{"compound": "C7H6N6O6", "space_group": "P-1", "method": "r2SCAN+rVV10", "bandgap pressure coefficient αP [meV/GPa]": -56.1, "calculated volumetric deformation potential of the energy gap [eV]": 1.03, "calculated change in the smallest direct energy gap per unit volumetric strain [eV]": 0.89, "bulk modulus [GPa]": 18.4}
{"compound": "C10H11ClO4S", "space_group": "P21", "method": "r2SCAN+rVV10", "nearest-neighbour C–H distance [Å]": 1.08, "nearest-neighbour C–O distance [Å]": 1.21, "dNN(C–C) [Å]": 1.38, "nearest-neighbour O–S distance [Å]": 1.43, "nearest-neighbour C–Cl distance [Å]": 1.77}
{"compound": "hexagonal SnNiHo", "space_group": "P-62m", "method": "r²SCAN", "nearest-neighbour Ni–Sn distance [Å]": 2.68, "nearest-neighbour Ho–Ni distance [Å]": 2.92}
{"compound": "cubic In₂La₆CO", "space_group": "Fm-3m", "system": "Sc on the In site (Sc_In), 1 in every 8 substituted", "method": "r²SCAN", "remark": "doubtful", "ΔE_sub [eV]": 2.8}
{"compound": "trigonal SnCr₂Ge", "space_group": "P-3m1", "method": "r²SCAN", "crystallographic density Dx [g/cm³]": 5.89, "E_compound − E_competing phases [meV per atom]": 59, "cohesive energy (E_coh) [eV/atom]": 3.48, "total DOS at the Fermi energy [per eV per atom]": 0.14}
{"compound": "Er2Co2Sn", "space_group": "Cmmm", "method": "r²SCAN", "formation energy per atom [eV/atom]": -0.5}
{"compound": "Cu2Co(AsO4)2", "space_group": "P-1", "method": "r2SCAN+U", "⟨V_Bader⟩(Cu) [Å³]": 10.1, "⟨V_Bader⟩(Co) [Å³]": 11.4, "⟨V_Bader⟩(As) [Å³]": 7.5, "⟨V_Bader⟩(O) [Å³]": 13.5}
{"compound": "OsO2", "space_group": "P42/mnm", "method": "PBE+D3", "formation energy per atom [eV/atom]": -0.9, "experiment": "formation enthalpy -294.6 kJ/mol (tetragonal, 298 K)"}